Simulation summary

Formula; Symmetry; Theory; Remark; Magnetic moment per formula unit [μB]
AcRuCoO6; P-31m; optPBE-vdW; another spin order may be lower; 1.03
LiSn; R-3; DFT (r2SCAN); -; 0.00
KNi3CrO8; Cm; DFT (r2SCAN); -; 3.00
MnCuH2; P4/mmm; DFT (r2SCAN); -; 0.00
Na2BaSnS4; I-42m; r2SCAN+rVV10; -; 0.00
Rb4Sc15S21; Cm; r2SCAN+rVV10; -; 0.00
Mo2NiB2; Immm; DFT (PBEsol); -; 0.00
CrRuO4; P21/c; r2SCAN+U; -; 0.00
V3WS4Se4; P-6m2; hybrid DFT (HSE06); another spin order may be lower; 3.00
V5Ir; Cmmm; DFT (r2SCAN); -; 0.00
EuF3; Pnma; B3LYP; -; 6.0
orthorhombic CrVO4; Cmcm; hybrid DFT (HSE06); -; 0.00
Nb3B4; Immm; DFT (r2SCAN); -; 0.00
NdTlSe2; R-3m; DFT (PBEsol); not the ground state; 3.00
Sc6CoSe2; P-62m; DFT (r2SCAN); -; 0.00
Sr2TiRuO6; I4/m; hybrid DFT (HSE06); -; 2.0
Nb7Pt; F4132; DFT (r2SCAN); -; 0.00
Mg2PdAg; P4/mmm; r2SCAN+rVV10; -; 0.00
WMo2Se2S12; P312; HSE06+D3; -; 0.00
NiAs-type NiTe; P63/mmc; DFT (r2SCAN); -; 0.00
Ba5In2Se8; Fmm2; DFT (r2SCAN); -; 0.00
Au2MnSiSe4; I-42m; optB86b-vdW; another spin order may be lower; 4.99
CuMnP; P-62m; DFT (PBE); other calculations of this phase find no net moment; 1.84
TlCrF6; R-3; DFT (PBEsol); another spin order may be lower; 3.00
FeBr3; R-3; mBEEF; -; 0.00
Zr3CTe; Pnma; r2SCAN+rVV10; -; 0.00
Sc2MoO6; P42/mnm; r2SCAN+rVV10; -; 0.00
Ti22Ta2O49; Pmm2; r2SCAN+U; -; 0.00
half-Heusler MnCoTe; -; hybrid DFT (HSE06); -; 4.00
Al4Sb2O9; P-3c1; DFT (r2SCAN); -; 0.00
FePt3; R-3m; DFT (r2SCAN); another spin order may be lower; 4.06
CuAlGe2P4; I-4; r2SCAN+rVV10; -; 0.00